First-principles data

Within PET-OMAD-S+D3(BJ) (machine-learned potential), Cu4Mg2SiGeSe3S5 (Cm) is found to have a volume of the conventional unit cell of 609.9 Å³ and a number of formula units Z of 2.

trigonal Sc3Nb6C8 (P-31m, no. 162) was studied in r²SCAN, where its volume of the conventional unit cell (34 atoms) equals 418.5 Å³.